Calculated properties

Na2Si2S5 in No. 63 by DFT-HSE06 => computed minimum vertical gap between the valence and conduction bands 4.53 eV
K3Sr2UTe6 in No. 12 by DFT-HSE06 => computed minimum vertical gap between the valence and conduction bands 1.53 eV
CaPb(CO3)2 in No. 148 by DFT-r2SCAN => computed minimum vertical gap between the valence and conduction bands 4.80 eV, computed band gap with SOC 4.05 eV
Rb3KBa4Ti4Nb4O24 in No. 156 by DFT-HSE06 => computed minimum vertical gap between the valence and conduction bands 3.80 eV, computed band gap with SOC 3.75 eV
enargite-type copper thiophosphate by r2SCAN+D4 => computed minimum vertical gap between the valence and conduction bands 1.51 eV
Ba2B6O9(OH)4 in No. 4 by BLYP => computed minimum vertical gap between the valence and conduction bands 5.15 eV
Ca2CmTaO6 in No. 7 by DFT-HSE06 => computed minimum vertical gap between the valence and conduction bands 5.71 eV, computed band gap with SOC 4.86 eV
antimony trisulfide (Sb2S3) in No. 62 by HSE06+D3 => computed minimum vertical gap between the valence and conduction bands 1.69 eV, ρ 4.91 g/cc, energy relative to competing phases -82 meV per atom; vs observed: smallest direct gap 1.72 eV (single crystal, optical absorption), density 4.64 g/cm³ (orthorhombic)
Ca3Al3SbSi2O14 in No. 150 by DFT-HSE06 => computed minimum vertical gap between the valence and conduction bands 6.11 eV
InPuSnCl6 in P42nm by r2SCAN+U => computed minimum vertical gap between the valence and conduction bands 1.64 eV, computed band gap with SOC 1.63 eV
K2Lu(CO3)(PO4) in P21/m by DFT-HSE06 => computed minimum vertical gap between the valence and conduction bands 6.30 eV, computed band gap with SOC 6.21 eV
Ag2HgSiSeS3 in No. 8 by GW (G0W0 from r2SCAN) => computed minimum vertical gap between the valence and conduction bands 1.59 eV, VBM quasiparticle weight Z 0.76, Z factor at the conduction band edge 0.79, computed band gap with SOC 1.41 eV, computed lowest direct bandgap including spin-orbit interaction 1.58 eV
Hf3SiO8 in No. 215 by r2SCAN0 => computed minimum vertical gap between the valence and conduction bands 7.24 eV, ρ 9.32 g/cc, energy relative to competing phases 71 meV per atom
Ho(CO3)(OH) in No. 19 by DFT-r2SCAN (remark: 4f levels left out) => computed minimum vertical gap between the valence and conduction bands 6.05 eV
danburite (CaSi2B2O8) by DFT-HSE06 => computed minimum vertical gap between the valence and conduction bands 7.68 eV, computed band gap with SOC 7.68 eV
Rb3La3HfS8 in R-3m by r2SCAN+rVV10 => computed minimum vertical gap between the valence and conduction bands 2.49 eV, computed band gap with SOC 2.44 eV